Calculated properties

Within r2SCAN+rVV10, NbPd3Te3 (Pnma) is found to have a unit-cell volume (Z = 4) of 613.8 Å³.